{"formula": "ordered PbSe₀.₅S₀.₂₅Te₀.₂₅", "sg": "Cmmm", "xc": "r2SCAN-L", "formation energy [eV/atom]": -0.6}
{"formula": "Cu2 Ni1 Y8", "sg": "C2/m", "xc": "DFT (r2SCAN)", "formation energy [eV/atom]": -0.1}